First-principles data

1. C$_{12}$H$_{12}$CdO$_6$ [C222$_1$]: r2SCAN+rVV10 single-crystal elastic constant C44 3.0 GPa, single-crystal elastic constant C55 15.9 GPa, single-crystal elastic constant C66 2.1 GPa
2. Ba$_2$HoReO$_6$ [Fm-3m]: r²SCAN single-crystal elastic constant C11 266 GPa, single-crystal elastic constant C12 104 GPa, single-crystal elastic constant C44 63.5 GPa
3. Ag3SbTe4 [Pmn21]: r2SCAN+rVV10 single-crystal elastic constant C11 57.8 GPa, single-crystal elastic constant C12 35.5 GPa, single-crystal elastic constant C13 29.6 GPa, single-crystal elastic constant C22 55.5 GPa, single-crystal elastic constant C23 31.3 GPa, single-crystal elastic constant C33 72.6 GPa
4. CrZr$_2$S$_4$ [C2/m]: r²SCAN single-crystal elastic constant C11 138 GPa, single-crystal elastic constant C12 43.5 GPa, single-crystal elastic constant C13 23.3 GPa, single-crystal elastic constant C22 155 GPa, single-crystal elastic constant C23 30.0 GPa, single-crystal elastic constant C33 139 GPa